DFT results

AgY2Te (Cmcm) by r2SCAN+rVV10 -> average net Bader charge per Y atom 1.63 e, average net Bader charge per Ag atom -1.74 e, average net Bader charge per Te atom -1.53 e
CsYCoSe3 (Cmcm) by r2SCAN+rVV10 -> average net Bader charge per Cs atom 0.81 e, average net Bader charge per Y atom 1.95 e, average net Bader charge per Co atom 0.71 e, average net Bader charge per Se atom -1.15 e
ordered W0.75Mo0.25 (Fm-3m) by r2SCAN -> average net Bader charge per W atom -0.06 e, average net Bader charge per Mo atom 0.17 e
Pd2ScF8 (C2/m) by r2SCAN -> average net Bader charge per Pd atom 1.44 e, average net Bader charge per Sc atom 2.27 e, average net Bader charge per F atom -0.64 e
AuSeCl7 (P21/c) by r2SCAN+rVV10 -> average net Bader charge per Au atom 0.84 e, average net Bader charge per Se atom 1.32 e, average net Bader charge per Cl atom -0.31 e
Au4Sc (I4/m) by r2SCAN -> average net Bader charge per Sc atom 1.72 e, average net Bader charge per Au atom -0.43 e
SmLi3Sb2 (P-3m1) by r2SCAN -> average net Bader charge per Li atom 0.86 e, average net Bader charge per Sm atom 1.62 e, average net Bader charge per Sb atom -2.10 e
IrFe8Nb3 (R3m) by r2SCAN -> average net Bader charge per Nb atom 1.02 e, average net Bader charge per Fe atom -0.23 e, average net Bader charge per Ir atom -1.21 e
CuPtYLa (Amm2) by r2SCAN -> average net Bader charge per La atom 1.34 e, average net Bader charge per Y atom 1.64 e, average net Bader charge per Pt atom -1.91 e, average net Bader charge per Cu atom -1.06 e
FeLaSi2 (R-3m) by r2SCAN -> average net Bader charge per La atom 1.40 e, average net Bader charge per Fe atom -0.41 e, average net Bader charge per Si atom -0.49 e
Sn2GaZr6 (P-62m) by r2SCAN -> average net Bader charge per Zr atom 0.96 e, average net Bader charge per Ga atom -2.08 e, average net Bader charge per Sn atom -1.85 e
KHCO3 (P21/c) by r2SCAN+rVV10 -> average net Bader charge per K atom 0.88 e, average net Bader charge per H atom 0.65 e, average net Bader charge per C atom 2.35 e, average net Bader charge per O atom -1.30 e
TmSeO3F (P21/c) by r2SCAN -> average net Bader charge per Tm atom 2.32 e, average net Bader charge per Se atom 2.12 e, average net Bader charge per O atom -1.21 e, average net Bader charge per F atom -0.80 e
La3CeO4Se3 (Amm2) by r2SCAN -> average net Bader charge per La atom 2.05 e, average net Bader charge per Ce atom 2.01 e, average net Bader charge per O atom -1.36 e, average net Bader charge per Se atom -0.92 e
HfPtMnO6 (P42nm) by r2SCAN+U -> average net Bader charge per Mn atom 2.05 e, average net Bader charge per Pt atom 1.71 e, average net Bader charge per Hf atom 2.74 e, average net Bader charge per O atom -1.08 e
Zn6HfMg (Amm2) by r2SCAN -> average net Bader charge per Mg atom 1.58 e, average net Bader charge per Hf atom 1.28 e, average net Bader charge per Zn atom -0.48 e